{"compound": "Mn3Si", "space_group": "Pm-3m", "method": "TM", "magnetic moment [μB/formula unit]": 5.10}
{"compound": "NbSe5", "space_group": "Cmcm", "method": "r2SCAN+rVV10", "total magnetization per formula unit [μB]": 0.00}
{"compound": "Cd4CuO5", "space_group": "P-1", "method": "r2SCAN+U", "net magnetic moment [μB/formula unit]": 0.00}
{"compound": "Sc5Ge2", "space_group": "Pnma", "method": "r²SCAN", "remark": "the magnetic order is undecided", "magnetic moment per formula unit [μB]": 0.00}
{"compound": "NaScI3", "space_group": "P-6c2", "method": "r2SCAN+rVV10", "total spin moment per formula unit [μB]": 0.00}
{"compound": "FeRuSr2S6", "space_group": "C2/m", "method": "HSE", "remark": "another spin order may be lower", "net magnetic moment [μB per formula unit]": 7.76}
{"compound": "InAsO4", "space_group": "I4_1/a", "method": "r2SCAN+rVV10", "magnetic moment [μB per formula unit]": 0.00}
{"compound": "ZnCu2SiTe2S2", "space_group": "Fmm2", "method": "r²SCAN", "net moment per formula unit [μB]": 0.00}
{"compound": "Al2CdSiAs4", "space_group": "I-42m", "method": "GGA-PBE", "net moment per formula unit [μB]": 0.00}
{"compound": "Pd2Li3", "space_group": "R-3m", "method": "GGA-PBEsol", "net magnetic moment [μB/formula unit]": 0.00}
{"compound": "Mn4CoIr7", "space_group": "C2", "method": "r²SCAN", "remark": "not the ground state", "net magnetic moment [μB per formula unit]": 11.90}
{"compound": "GaCoAg2F7", "space_group": "Imma", "method": "PBE+U", "magnetic moment [μB/formula unit]": 0.00}
{"compound": "Zn7Fe", "space_group": "Fm-3m", "method": "r²SCAN", "total spin moment [μB per formula unit]": 2.5}
{"compound": "InHg", "space_group": "R-3m", "method": "r2SCAN+rVV10", "total magnetization [μB per formula unit]": 0.00}
{"compound": "NiCo3", "space_group": "Pm-3m", "method": "GGA-PBE", "total magnetic moment per formula unit [μB]": 5.67}
{"compound": "NaLiSe", "space_group": "Pnma", "method": "r2SCAN+rVV10", "total magnetic moment [μB/formula unit]": 0.00}